DFT results

* orthorhombic CrCo [Pnma]: PBEsol density of states within about 0.2 eV of the Fermi level 1.167 states/eV per atom
* Hg3PI3 [Pm]: HSE06 theoretical least direct gap 1.62 eV, theoretical band gap with spin-orbit coupling 1.45 eV, theoretical least direct gap with spin-orbit coupling 1.45 eV
* Pm-3m NdCd(111) on Ccce AuSn4(010): r2SCAN+rVV10 work of separation 2.08 J/m², shortest distance across 2.80 Å, contact potential -1.78 eV
* orthorhombic YLuPt2In4 [Amm2]: r2SCAN density of states within about 0.2 eV of the Fermi level 0.361 states/eV per atom
* TiSi [P4/mmm], on the lattice of TiAl: PBEsol lowest optical phonon at the zone centre (negative if imaginary) 160.9 cm⁻¹
* orthorhombic LiAmO2 [Pnma]: r2SCAN volume 14 Å³ per atom
* monoclinic Pt2Ni3Al5 [P2/m], under uniaxial strain of +1.2% in the [001] direction: r2SCAN lattice constant a 6.505 Å, lattice constant b 2.971 Å, lattice constant c 6.648 Å, density 9.064 g/cm³, mean distance to the nearest neighbour 2.516 Å, shortest distance from Pt to its first shell of neighbours 2.580 Å
* monoclinic CuGaTeS [Cc], (11-1) face, top layer Cu, then S, from the bulk band edges: r2SCAN surface ionization energy 5.1 eV